DyPt2Si2 (P4/nmm)
functional: r2SCAN
ρ$_{calc}$: 11.84 g/cm³
formation energy ΔE$_{cp}$ relative to the most competing phases: -61 meV atom⁻¹
N(E$_{F}$): 0.44 per eV per atom

amorphous Ti-Si-La-Hf-O (cation ratio Ti:Si:La:Hf = 60:20:14:6)
functional: r²SCAN+rVV10
remark: a learned potential made the glass
volumetric mass density: 4.424 g/cm³
Young's modulus: 105.118 GPa
average cation coordination number: 5.562
average bond length: 2.014 Å
formation energy per atom: -3.338 eV per atom

amorphous Si36Ge28Te36
functional: r²SCAN+rVV10
remark: a learned potential made the glass
volumetric mass density: 4.476 g/cm³
Young's modulus: 41.842 GPa
average coordination number Z: 3.273
average bond length: 2.503 Å
formation energy per atom: 0.103 eV per atom

cobalt-hafnium-boron glass (74 at.% Co, 13 at.% Hf and 13 at.% B)
functional: r2SCAN
remark: a learned potential made the glass
volumetric mass density: 9.944 g/cm³
formation energy per atom: -0.057 eV per atom